Calculated properties

CoIr2Pd2 (P-3m1); DFT (r2SCAN); cell volume (10 atoms): 139.4 Å³; volume per atom: 13.94 Å³
CsRu(PO4)2 (P-3m1); DFT (r2SCAN); unit cell volume (Z = 1): 200.9 Å³
Hf2AgGa (Fm-3m); DFT (r2SCAN); conventional cell volume (Z = 4): 300.2 Å³
Zr2TaBi (P4/mmm); PET-MAD-S 1.6 (machine-learned potential); unit cell volume (4 atoms): 88.44 Å³
MnAuZn2 (I4/mmm); DFT (r2SCAN); volume of the conventional unit cell (Z = 2): 119.4 Å³
LiScS2 (C2); DFT (r2SCAN); cell volume V: 426.7 Å³; number of atoms in the cell: 24
Hg4Se3S (Pmn21); r2SCAN+rVV10; unit cell volume: 450.1 Å³; number of formula units Z: 2
Sr2ScWO6 (R-3); r2SCAN+U; unit cell volume (hexagonal axes, Z = 3): 388.2 Å³
As (Pm-3m); SCAN; unit-cell volume (1 atom): 19.61 Å³; volume per atom: 19.61 Å³
Hf2Ti3N5 (I4/mmm); DFT (LDA); unit cell volume: 201.1 Å³; number of atoms in the cell: 20
Ca2MoO5 (I4mm); r2SCAN+rVV10; volume of the conventional unit cell: 251.9 Å³; number of atoms in the cell: 16
CaAl2HfO6 (Pmn21); DFT (r2SCAN); cell volume: 195.8 Å³; number of formula units Z: 2
HfPdCu (P4/mmm); DFT (r2SCAN); conventional cell volume (Z = 2): 95.20 Å³; volume per atom: 15.87 Å³
AuTaN2 (P42/mcm); DFT (r2SCAN); unit cell volume (Z = 2): 130.8 Å³
NbS2 (Ama2); r2SCAN+rVV10; unit cell volume (84 atoms): 1718 Å³
BeCd6Se7 (R3); DFT (PBEsol); unit cell volume (hexagonal axes, 42 atoms): 1093 Å³
Mg4HfAg5 (P4/mmm); DFT (r2SCAN); unit cell volume: 182.6 Å³; number of formula units Z: 1
Nb2VW3 (Cmmm); SevenNet-0 (machine-learned potential); cell volume (Z = 2): 197.0 Å³
Zn2Mn3O8 (C2/m); DFT (PBE); unit cell volume: 273.3 Å³; number of atoms in the cell: 26
SrZnBiF (P4/nmm); DFT (r2SCAN); volume of the conventional unit cell: 182.3 Å³; number of formula units Z: 2
KNaTeBr4Cl2 (C2); PET-OMAD-S+D3(BJ) (machine-learned potential) (remark: doubtful: it relaxed to a cell whose proportions differ from the given one's by over 8%); unit cell volume: 564.4 Å³; number of formula units Z: 2; volume per atom: 31.36 Å³
PtTe (P63/mmc); HISS; volume of the unit cell: 85.56 Å³; number of atoms in the cell: 4
gallium phosphide (GaP) (I-4m2); MS2; volume of the conventional unit cell: 65.06 Å³; number of formula units Z: 2; volume per atom: 16.26 Å³
CaCoCu2O4 (P4/mmm); DFT (r2SCAN) (remark: doubtful); unit cell volume (Z = 1): 96.78 Å³
MgCd2Hg2S5 (I-4m2); DFT (PBEsol); unit cell volume (20 atoms): 489.7 Å³
Mo4S5Se3 (Pm); PBE+D3(BJ); unit cell volume: 217.9 Å³; number of formula units Z: 1
SrCaZr2O6 (P4/mmm); DFT (PBEsol); unit cell volume (10 atoms): 139.6 Å³
GdZnPO (R-3m); DFT (PBEsol); unit cell volume (hexagonal axes): 393.6 Å³; number of atoms in the cell: 24; volume per atom: 16.40 Å³
Pt5Cu6 (R-3m); DFT (r2SCAN); unit-cell volume (hexagonal axes): 444.2 Å³; number of atoms in the cell: 33
TaAu (P4/nmm); TM; volume of the unit cell (4 atoms): 69.20 Å³
PbSn3O4 (P4/nmm); DFT (r2SCAN); volume of the unit cell (16 atoms): 302.6 Å³
CuInSnTeSe3 (P1); hybrid DFT (HSE06); volume of the conventional unit cell: 200.1 Å³; number of atoms in the cell: 7